{"compound": "pyrite-type SiP2", "space_group": "Pa-3", "method": "B3LYP", "formation enthalpy [eV/atom]": 0.03}
{"compound": "Co4Mn3", "space_group": "R-3m", "method": "PBEsol", "formation enthalpy [eV/atom]": 0.04}
{"compound": "Hg4Ti6Ta4O25", "space_group": "P2/c", "method": "r2SCAN+U", "formation enthalpy [eV/atom]": -2.72}
{"compound": "TlSnBr2F", "space_group": "P2_1/m", "method": "r2SCAN+rVV10", "formation enthalpy [eV/atom]": -1.36}
{"compound": "TaPd7Pt4", "space_group": "P-1", "method": "r²SCAN", "formation enthalpy [eV/atom]": -0.27}
{"compound": "Zn18Al11", "space_group": "Cm", "method": "r²SCAN", "formation enthalpy [eV/atom]": 0.10}
{"compound": "Cu3SbTe3S", "space_group": "R3m", "method": "SevenNet-0 (machine-learned potential)", "formation enthalpy [eV/atom]": -0.14}
{"compound": "NbPd7Sb2", "space_group": "I4/mmm", "method": "r²SCAN", "formation enthalpy [eV/atom]": -0.38}
{"compound": "NaAgTlGaPo4", "space_group": "I-4", "method": "HSE06+D3", "formation enthalpy [eV/atom]": -0.17}
{"compound": "Ti6RhBi2", "space_group": "P-62m", "method": "r²SCAN", "formation enthalpy [eV/atom]": -0.30}
{"compound": "Na2LiNiH6", "space_group": "Fm-3m", "method": "PET-OMat-S (machine-learned potential)", "formation enthalpy [eV/atom]": -0.21}
{"compound": "Ca3MgMnO6", "space_group": "R-3c", "method": "r2SCAN+U", "formation enthalpy [eV/atom]": -2.93}
{"compound": "Ti2VMo2", "space_group": "R-3m", "method": "r²SCAN", "formation enthalpy [eV/atom]": -0.07}
{"compound": "PdPt2Zn8", "space_group": "Immm", "method": "r²SCAN", "formation enthalpy [eV/atom]": -0.42}
{"compound": "Fe7Co", "space_group": "Fm-3m", "method": "r²SCAN", "formation enthalpy [eV/atom]": 0.09}
{"compound": "SiGeS2Se2", "space_group": "P21", "method": "N12", "remark": "doubtful: it includes the strain energy of another functional's geometry", "formation enthalpy [eV/atom]": -0.44}